YMg$_9$Au$_3$ (C2/m, monoclinic)
functional: r2SCAN
elastic constant (C46): -2.9 GPa

Hf2AlGe3 (Amm2)
functional: r2SCAN
elastic constant (C11): 237 GPa
elastic constant (C12): 107 GPa
elastic constant (C13): 65.8 GPa
elastic constant (C22): 231 GPa
elastic constant (C23): 60.9 GPa
elastic constant (C33): 179 GPa

FeB-type YNi
functional: r2SCAN
elastic constant (C11): 107 GPa
elastic constant (C12): 72.6 GPa
elastic constant (C13): 60.0 GPa
elastic constant (C22): 113 GPa
elastic constant (C23): 76.7 GPa
elastic constant (C33): 105 GPa

VFeRuGe (F-43m, cubic)
functional: r2SCAN
elastic constant (C11): 273 GPa
elastic constant (C12): 181 GPa
elastic constant (C44): 107 GPa

LaMg$_2$Zn$_4$ (I4/mmm, tetragonal)
functional: r2SCAN
remark: elastically unstable
elastic constant (C11): 127 GPa
elastic constant (C12): 35.1 GPa
elastic constant (C13): 34.9 GPa
elastic constant (C33): 85.3 GPa
elastic constant (C44): -2.9 GPa
elastic constant (C66): 16.9 GPa

Ca$_3$SeF$_3$ (R-3, rhombohedral)
functional: r2SCAN
elastic constant (C11): 94.2 GPa
elastic constant (C12): 32.9 GPa
elastic constant (C13): 39.8 GPa
elastic constant (C33): 108 GPa
elastic constant (C44): 40.1 GPa
elastic constant (C14): 0.0 GPa

Gd2Ti2O7 (C2/m)
functional: r2SCAN
elastic constant (C46): 20.1 GPa

PdPtZnGa (F-43m, cubic)
functional: r2SCAN
elastic constant (C11): 179 GPa
elastic constant (C12): 182 GPa
elastic constant (C44): 74.0 GPa